LaAu<sub>3</sub>Al<sub>4</sub> in P4/mmm by DFT-r2SCAN -> states at the Fermi level 0.44 per eV per atom
SnB<sub>2</sub>TiO<sub>6</sub> in R-3 by DFT-r2SCAN (remark: doubtful) -> mean electron effective mass 2.13 electron masses
Rb<sub>3</sub>Ca<sub>2</sub>F<sub>7</sub> in I4/mmm by DFT-r2SCAN -> shear modulus 23 GPa, Young's modulus 58 GPa
ScMnPt<sub>2</sub> in P4/mmm by WC (remark: doubtful) -> magnetocrystalline anisotropy (positive for an easy axis) 0.380 meV/atom, magnetocrystalline anisotropy per volume (positive for an easy axis) 3.936 MJ/m³
EuOs<sub>2</sub>P<sub>2</sub> in I4/mmm by DFT-r2SCAN -> net magnetic moment 1.4 μB per atom
PbCrPuO<sub>6</sub> in P-31c by DFT-HSE06 -> computed band gap 1.7 eV
Cu<sub>2</sub>HgGeS<sub>2</sub>Se<sub>2</sub> in C2, point defect Te<sub>Se</sub>, 1/8 substitution by DFT-r2SCAN -> lattice constant a 12.16 Å, lattice constant b 5.668 Å, lattice constant c 5.683 Å, mean distance from the doped site to its 4 nearest neighbours 2.612 Å, change in volume per atom 1.442 %
cubic HfC(100)/cubic RbF(100) stack by r²SCAN+rVV10 -> shortest distance across 2.18 Å, interface dipole 2.54 eV
C49 ZrSi<sub>2</sub>(021)/hexagonal Li<sub>3</sub>P(0001) stack by r²SCAN+rVV10 -> shortest distance across 2.26 Å, interface dipole 2.46 eV
SrCo<sub>5</sub>P<sub>2</sub> in Immm by DFT-r2SCAN -> density 7.117 g/cm³, mean distance to the nearest neighbour 2.283 Å, lattice constant a 3.578 Å, lattice constant b 6.381 Å, lattice constant c 9.079 Å, mean distance from Co to its nearest neighbour 2.200 Å
YCuS<sub>2</sub> in P2<sub>1</sub>2<sub>1</sub>2<sub>1</sub> by DFT-r2SCAN (remark: without LO-TO splitting) -> highest zone-center phonon frequency 364 cm⁻¹
rhombohedral Y2ScAlS6 in R3, no. 146 by DFT-r2SCAN -> electron mass (in the ab plane) 1.2 m_e, electron mass (along c) 1.5 m_e
ZB GaAs, point defect W<sub>i</sub> by r²SCAN with HSE06 band edges -> unpaired electrons (charge +2) 2, unpaired electrons (charge +1) 1, unpaired electrons (charge 0) 0.00
NbNi<sub>4</sub> in Imma by DFT-PBEsol -> volume 12 Å³ per atom
YInSe3 in P21/m by DFT-HSE06 -> computed band gap 2.0 eV
LiInMo<sub>2</sub>O<sub>8</sub> in C2/c, T = 300 K by DFT-r2SCAN -> frequency below which heat is carried (50%) 69 cm-1, frequency below which heat is carried (90%) 241 cm-1